Computed values

- PdAg4Au7 [P3m1]: DFT-r2SCAN ΔH_f -0.1 eV/atom
- PbAgLi2 [#216]: DFT-r2SCAN ΔH_f -0.3 eV/atom
- Rh2LaSi2 [#139]: DFT-r2SCAN ΔH_f -1.1 eV/atom
- Ag3HfF7 [R3m]: BEEF-vdW (remark: doubtful: it includes the strain energy of another functional's geometry) ΔH_f -2.4 eV/atom
- In2Pt [#225]: SCAN ΔH_f -0.7 eV/atom
- LaB2O4F [#61]: DFT-r2SCAN ΔH_f -3.2 eV/atom
- SnTiS2Se2 [P3m1]: DFT (LDA) ΔH_f -0.8 eV/atom
- Ce2O(PO4)2 [Cmce]: DFT-r2SCAN ΔH_f -3.0 eV/atom
- W4Ta3 [#139]: DFT-r2SCAN ΔH_f -0.1 eV/atom
- La2SSe2 [#12]: DFT-r2SCAN ΔH_f -2.3 eV/atom
- MoHgCsCl6 [#149]: r2SCAN+U+rVV10 ΔH_f -1.3 eV/atom
- V4Ge2N [#55]: DFT-r2SCAN ΔH_f -0.7 eV/atom
- MgZrIrIn [F-43m]: RPA@r2SCAN ΔH_f -0.5 eV/atom
- antiperovskite SnFe3C: DFT-r2SCAN ΔH_f 0.2 eV/atom
- ordered Cs1.5K0.5AgP [#6]: PET-OMat-S+D3(BJ) (machine-learned potential) ΔH_f -0.3 eV/atom
- AgYTe2 [#12]: DFT-PBEsol ΔH_f -0.9 eV/atom